PET-OMat-S (machine-learned potential) run on PrH3O3 (space group P63/m) finished: unit-cell volume (Z = 2) = 140.4 Å³, volume per atom = 10.03 Å³
PET-OMat-S (machine-learned potential) run on MoAl5 (space group P6_322) finished: unit-cell volume = 184.5 Å³, number of formula units Z = 2, volume per atom = 15.37 Å³
r2SCAN run on cubic double perovskite Ba2FeMoO6 finished: unit-cell volume (Z = 4) = 525.4 Å³
r2SCAN run on ThRu6P4 (space group P-6m2) finished: unit-cell volume (Z = 1) = 156.8 Å³